Calculated properties

At the r2SCAN+D3(BJ) level, Ta5Se2 [I4/mmm, no. 139] shows a unit cell volume of 261.4 Å³, a number of formula units Z of 2 and a volume per atom of 18.67 Å³.